Crystal & Space group & Case & Theory & Result \\
\hline
CsUCuSe$_3$ & #63 & +1.5% biaxial strain in (100), no Poisson relaxation & SevenNet-l3i5 (machine-learned potential) & total energy per atom referenced to zero strain 2.464 meV atom⁻¹; direction-averaged in-plane stress σ$_{ip}$ (positive for tension) 0.842 GPa \\
Pb$_5$SnTe$_6$ & #12 & +2.25% biaxial strain in (100), no Poisson relaxation & r2SCAN+rVV10 & total energy per atom referenced to zero strain 10.21 meV atom⁻¹; direction-averaged in-plane stress σ$_{ip}$ (positive for tension) 2.048 GPa \\
NiSnO$_3$ & #148 & under uniaxial strain of -0.75% in the [11$\bar{2}$0] direction & PET-OMat-S (machine-learned potential) & total energy per atom referenced to zero strain 0.437 meV atom⁻¹; stress along the uniaxial loading direction (positive for tension) -1.583 GPa \\
NbMoAs$_4$ & #10 & shear strain of +0.75% between the [010] and [001] directions & PET-OMat-S (machine-learned potential) & total energy per atom referenced to zero strain 0.347 meV atom⁻¹; σ$_{shear}$ 0.808 GPa \\
WZ InAs & - & under uniaxial strain of +2% in the [11$\bar{2}$0] direction & GFN1-xTB (tight binding) & total energy per atom referenced to zero strain 1.485 meV atom⁻¹; stress along the uniaxial loading direction (positive for tension) 0.851 GPa \\
AgAlSiS$_4$ & #82 & +1% (001) biaxial strain & r2SCAN+D4 & total energy per atom referenced to zero strain 0.494 meV atom⁻¹; direction-averaged in-plane stress σ$_{ip}$ (positive for tension) 0.364 GPa \\
Mn3Rh & P-4m2 & +5.4% shear strain between [001] and [110] & MACE-MPA-0 (machine-learned potential) & total energy per atom referenced to zero strain 15.15 meV atom⁻¹; σ$_{shear}$ 7.052 GPa \\
Al$_4$NP$_2$As & #25 & under uniaxial strain of -1% in the [001] direction & GFN1-xTB (tight binding) & total energy per atom referenced to zero strain 0.346 meV atom⁻¹; stress along the uniaxial loading direction (positive for tension) -0.594 GPa \\
In$_2$NAs & #156 & -1.5% (10$\bar{1}$0) biaxial strain & PET-MAD-S 1.6 (machine-learned potential) & total energy per atom referenced to zero strain 4.544 meV atom⁻¹; direction-averaged in-plane stress σ$_{ip}$ (positive for tension) -2.253 GPa \\
tetragonal CaWO$_4$ & - & +2% (100) biaxial strain & DFT (PBEsol) & total energy per atom referenced to zero strain 3.118 meV atom⁻¹; direction-averaged in-plane stress σ$_{ip}$ (positive for tension) 2.209 GPa \\
ordered Cd$_{0.75}$Zn$_{0.25}$Te & #38 & under uniaxial strain of +1.5% in the [100] direction & DFT (PBEsol) & total energy per atom referenced to zero strain 0.976 meV atom⁻¹; stress along the uniaxial loading direction (positive for tension) 0.639 GPa \\
MgBeSn$_2$P$_2$As$_2$ & #1 & +3% (001) biaxial strain & PET-OMat-S (machine-learned potential) & total energy per atom referenced to zero strain 11.08 meV atom⁻¹; direction-averaged in-plane stress σ$_{ip}$ (positive for tension) 2.337 GPa \\
WSSe & #160 & +1% (0001) biaxial strain & rev-vdW-DF2 & total energy per atom referenced to zero strain 2.982 meV atom⁻¹; direction-averaged in-plane stress σ$_{ip}$ (positive for tension) 2.450 GPa \\
L21 TiCo$_2$Al & - & under uniaxial strain of +2% in the [110] direction, other dimensions fixed & SevenNet-l3i5 (machine-learned potential) & total energy per atom referenced to zero strain 3.801 meV atom⁻¹; stress along the uniaxial loading direction (positive for tension) 4.840 GPa \\
ordered Ga$_{0.125}$Al$_{0.875}$N & #65 & +2% (001) biaxial strain & PET-OMat-S (machine-learned potential) & total energy per atom referenced to zero strain 13.17 meV atom⁻¹; direction-averaged in-plane stress σ$_{ip}$ (positive for tension) 11.95 GPa \\
2H beta-GaSe & - & under uniaxial strain of +0.75% in the [1$\bar{1}$00] direction & rVV10 & total energy per atom referenced to zero strain 0.349 meV atom⁻¹; stress along the uniaxial loading direction (positive for tension) 0.577 GPa \\
monoclinic BaBiO$_3$ & #12 & under uniaxial strain of +4.5% in the [001] direction, other dimensions fixed & DFT (PBEsol) & total energy per atom referenced to zero strain 19.71 meV atom⁻¹; stress along the uniaxial loading direction (positive for tension) 8.446 GPa \\
2H-WSe$_2$ & - & shear strain of +4.5% between the [11$\bar{2}$0] and [0001] directions & optB88-vdW & total energy per atom referenced to zero strain 1.756 meV atom⁻¹; σ$_{shear}$ 0.554 GPa \\
K$_3$F$_2$Br & #71 & under uniaxial strain of +4.5% in the [100] direction & DFT (r2SCAN) & total energy per atom referenced to zero strain 3.218 meV atom⁻¹; stress along the uniaxial loading direction (positive for tension) 0.891 GPa \\
Hf2Sn & Cmmm & +2% biaxial strain in the (100) plane & PET-OMat-S (machine-learned potential) & total energy per atom referenced to zero strain 5.032 meV atom⁻¹; direction-averaged in-plane stress σ$_{ip}$ (positive for tension) 1.996 GPa \\
Cs2Sn2Cl5I & Amm2 & -2% biaxial strain in the (001) plane & MACE-MPA-0 (machine-learned potential) & total energy per atom referenced to zero strain 4.188 meV atom⁻¹; direction-averaged in-plane stress σ$_{ip}$ (positive for tension) -0.892 GPa \\